| compound | symmetry | case | functional | work function Φ [eV] |
|---|---|---|---|---|
| AlAg4Au | #65 | (100)-oriented surface, film thickness 7.8 Å | DFT-r2SCAN | 4.38 |
| Fe2BaH6 | #191 | (10-11)-oriented surface, film thickness 9.2 Å | r²SCAN+rVV10 | 3.65 |